| Compound | Theory | Lowest optical phonon at the zone centre (negative if imaginary) [cm⁻¹] | Mean linear thermal expansion coefficient at 300 K [10⁻⁶/K] | Mean Grüneisen parameter at 300 K | Heat capacity at constant pressure at 300 K [J/(mol K)] | Entropy at 298.15 K [J/(mol K)] | expt. |
|---|---|---|---|---|---|---|---|
| sodalite-type magnesium oxide (MgO) | PBEsol | 186.9 | 4.666 | 0.666 | 36.54 | 30.60 | MgO (Fm-3m): linear thermal expansion coefficient = 13.5 10⁻⁶/K (average), heat capacity = 37.4 J/(mol K), standard entropy = 6.4 cal/(mol K) (298 K, low-temperature heat capacity); MgO (rock salt, Fm-3m): Grüneisen parameter = 1.541 (300 K) |